Computed values

PbCdSn2S4 [P2/m] was studied in MACE-MPA-0 (machine-learned potential), where its cell volume (8 atoms) equals 195.5 Å³ and its volume per atom equals 24.44 Å³.
Within r2SCAN, CaPr2Y2Pt2Bi [I-42m] is found to have a cell volume of 886.7 Å³, a number of atoms in the cell of 32 and a volume per atom of 27.71 Å³.
LaAg2VO5 [I4/mcm] was studied in PBEsol, where its cell volume equals 512.6 Å³ and its number of formula units Z equals 4.
Within PW91, chalcopyrite copper aluminum disulfide is found to have a cell volume (Z = 4) of 301.1 Å³.
Within RPBE, tetragonal SrTiO3 [I4/mcm] (remark: doubtful) is found to have a cell volume (Z = 4) of 250.5 Å³.
Within PBEsol, Mo4Mn5CrNi2 [C2/m] is found to have a cell volume (Z = 2) of 288.0 Å³.
Within r2SCAN+rVV10, MoCoPd3P5 [P2_1] is found to have a cell volume of 1192 Å³, a number of atoms in the cell of 80 and a volume per atom of 14.90 Å³.
NbW2B6 [R-3m] was studied in PBEsol, where its cell volume (hexagonal axes, 27 atoms) equals 238.3 Å³.
Hf2Zr2Se7Te [Pm] was studied in r2SCAN+D3(BJ), where its cell volume (12 atoms) equals 313.5 Å³.
CuZr [Pm-3m] was studied in PET-OMat-S (machine-learned potential), where its cell volume equals 34.80 Å³, its number of formula units Z equals 1 and its volume per atom equals 17.40 Å³.
Within r2SCAN+rVV10, Sc2LiGa2 [P4/mbm] is found to have a cell volume of 190.5 Å³ and a number of formula units Z of 2.
Within PET-OMAD-S+D3(BJ) (machine-learned potential), Bi4Te4SeS [P2/m] is found to have a cell volume of 293.0 Å³, a number of formula units Z of 1 and a volume per atom of 29.30 Å³.
Within SCAN, ordered In0.5Al0.5P [P3m1] is found to have a cell volume (4 atoms) of 91.27 Å³.
RbCsSc2S4 [P-6m2] was studied in r2SCAN, where its cell volume equals 201.4 Å³ and its number of formula units Z equals 1.
B2Sc3N5 [R3m] was studied in optPBE-vdW, where its cell volume (hexagonal axes) equals 338.8 Å³ and its number of formula units Z equals 3.
MnMg2In [Fm-3m] was studied in PW91, where its cell volume equals 318.7 Å³ and its number of atoms in the cell equals 16.